First-principles data

## RuRh₄Pt₄ (I4/mmm, #139), 99Ru Mössbauer spectrum
r2SCAN meta-GGA results
Ru isomer shift relative to Ru metal: -0.15 mm/s
quadrupolar coupling constant at the Ru nucleus: 0.06 mm/s
electric field gradient V_zz at Ru: 0.73 ×10²¹ V/m²
EFG asymmetry parameter η at the Ru site: 0.00